r²SCAN gives Ir1 Sc1 Zn1 in P6̄2m a states at the Fermi level per eV per atom of its element (Sc 3d) of 0.80, a states at the Fermi level per eV per atom of its element (Ir 5d) of 0.34 and a states at the Fermi level per eV per atom of its element (Zn 3d) of 0.010.

GGA-PBEsol gives Co2 Hf1 P2 in P3̄m1 a density of states within about 0.2 eV of the Fermi level of 0.763 states/eV per atom, a shear modulus (Hill average) of 85.48 GPa, a Young's modulus (Hill average) of 224.0 GPa, an elastic constant C11 of 301.4 GPa, an elastic constant C12 of 139.6 GPa and an elastic constant C13 of 147.4 GPa.